| compound | space group | system | functional | volume per atom [Å³/atom] |
|---|---|---|---|---|
| Ga4BP4Sb | R3m | at 9 GPa | PET-OMAD-S (machine-learned potential) | 17.9 |
| triclinic Sr₃LaFe₂Ta₂O₁₂ | P1 | - | r2SCAN+U | 12.8 |
| trigonal Mg₁₅Al₂N₂ (magnesium aluminum nitride) | P3m1 | - | DFT-r2SCAN | 19.7 |
| monoclinic RbHfAsS | P2₁/c | - | DFT-r2SCAN | 25.7 |